Simulation summary

amorphous 52.9ZrO2–41.3TiO2–5.8La2O3 (mol%); r²SCAN+rVV10 (remark: a learned potential made the glass); harmonic specific heat at 100 K: 0.192 J/(g K); harmonic specific heat at 150 K: 0.303 J/(g K); harmonic specific heat at 200 K: 0.390 J/(g K); harmonic specific heat at 250 K: 0.454 J/(g K); harmonic specific heat at room temperature: 0.500 J/(g K); harmonic specific heat at 400 K: 0.559 J/(g K)
Li4Al3Ge3O12I (space group #218); r2SCAN meta-GGA; closest Al–O contact distance: 1.75 Å; closest Ge–O contact distance: 1.75 Å; closest Li–O contact distance: 2.00 Å; closest Li–I contact distance: 2.87 Å
LaPt2B (space group #180); r2SCAN meta-GGA; magnitude of the B quadrupole coupling constant: 0.839 MHz; B NQR frequency ν_NQR (highest line): 0.455 MHz
SrCu2GeS4 (space group #5); r2SCAN meta-GGA; phonon cutoff frequency: 411 cm-1; ω_LO,max at Γ: 411 cm-1; phonon band center: 191 cm-1; equivalent Debye temperature for the first phonon frequency moment: 366 K; widest phononic band gap: 19 cm-1; zero-point vibrational energy (ZPVE): 35.4 meV atom⁻¹
Ni5Ag (space group P4/mmm); DFT (PBEsol); heat of formation: 0.1 eV atom⁻¹
Ce2Ir3Si5 (space group #72); r2SCAN meta-GGA (remark: metallic, and in good metals electrons carry most of the heat); Pugh's ductility index (B/G): 1.81; speed of sound (longitudinal): 5.33 km/s; transverse sound velocity: 3.01 km/s; average sound speed v_avg: 3.34 km/s; Debye temperature: 387 K; κ_min: 0.95 W/m·K
Sc3FeCo2 (space group #123); r2SCAN meta-GGA; average Sc Bader charge: 1.40 e; average Fe Bader charge: -1.21 e; average Co Bader charge: -1.50 e
Tl3Bi2ScTe6 (space group C2/m); r²SCAN+rVV10; Bi-site V_zz: -4.24 ×10²¹ V/m²; asymmetry parameter of the electric field gradient at Bi: 0.02; magnitude of the Bi quadrupole coupling constant: 43.3 MHz; Bi NQR frequency ν_NQR (highest line): 7.22 MHz; Sc-site V_zz: 0.162 ×10²¹ V/m²; asymmetry parameter of the electric field gradient at Sc: 0.73
Ni3BAs (space group #12); r2SCAN meta-GGA; imaginary part of the interband dielectric function at 3 eV: 12; imaginary part of the interband dielectric function at 5 eV: 9.2
monoclinic sodium antimony disulfide, substitutional Ni on the Sb site; r²SCAN with HSE06 band edges; unpaired-spin count for q = 0: 1; unpaired-spin count for q = -1: 2; unpaired-spin count for q = -3: 0.00
B2 IrAl (space group Pm-3m), (211) surface; r2SCAN meta-GGA; vacuum work function: 4.9 eV
Y3SbO7 (space group #63), holes in the valence band; HSE06+SOC; thermopower at room temperature for a doping level of 1e+18 cm⁻³: 563 μV/K; thermopower at room temperature for a doping level of 1e+19 cm⁻³: 366 μV/K; thermopower at room temperature for a doping level of 1e+20 cm⁻³: 182 μV/K; thermopower at room temperature for a doping level of 1e+21 cm⁻³: 56 μV/K